Cr in Pm-3n by r2SCAN meta-GGA → critical temperature for superconductivity with Coulomb parameter μ* = 0.10 0.00 K, critical temperature for superconductivity with Coulomb parameter μ* = 0.16 0.00 K
Cu2HgSiTe3Se in Cm, N on Te's site, site 4b at 0.13 0.23 0.76, in the growth that favours it most by r²SCAN+rVV10 with HSE06 band edges → formation energy for EF in the middle of the band gap 3.29 eV
O₆₀Al₄₀ glass, Oᵢ, site-averaged, EF − E_VBM = 0, O₂ molecules as the reservoir by HSE06 hybrid DFT (remark: this method failed its lab check; a learned potential made the glass) → formation energy of the +1 charge state 0.32 eV, formation energy of the 0 charge state 1.01 eV, formation energy of the -1 charge state 3.20 eV, formation energy of the -2 charge state 4.94 eV
CsCeCuS₃ in Cmcm by r²SCAN + SOC (remark: The undoped crystal's own electrons and holes change the coefficient by 10 μV/K or more up to 10¹⁸ per cm³ at 600 K and up to 10¹⁹ at 900 K, and the second set's often at heavier doping and lower temperature too. Those values hang on the gap, and on giving electrons and holes the same relaxation time. r2SCAN usually makes a gap too narrow) → Seebeck coefficient along a at zero doping and T = 600 K 625 uV/K, Seebeck coefficient along a at zero doping and T = 900 K 447 uV/K, Seebeck tensor component Sbb at 600 K without doping 634 uV/K, Seebeck tensor component Sbb at 900 K without doping 422 uV/K
Co₃Pd₅ in Cmmm by r2SCAN meta-GGA → formation energy 0.02 eV/atom
ZrPb₂S₅Se in P3m1 by DFT-LDA (remark: doubtful: the gap is so narrow that the bands may be crossed or inverted) → calculated band gap 0.12 eV
PtPd₉Ag₂ in P4/mmm by r2SCAN meta-GGA → lattice constant a 3.928 Å, lattice parameter c 11.89 Å
beta-MoSi2 in P6222, +1.2% biaxial strain in the (10-10) plane by r2SCAN meta-GGA → wavenumber of the lowest-lying optical phonon at the Brillouin zone centre (negative if imaginary) 197.5 cm-1